Computed values

At the DFT-r2SCAN level, Mg₆Ag₁₀In (space group P3̄1m) shows a quadrupole coupling size (In) of 132 MHz and a highest NQR line (In) of 22.1 MHz.